DFT results

* LaYSc₂S₄ in No. 10: r2SCAN unit cell volume (Z = 1) 163.2 Å³
* Sc3InS6 in R3: HSE06 unit cell volume (hexagonal axes) 641.1 Å³, number of formula units Z 3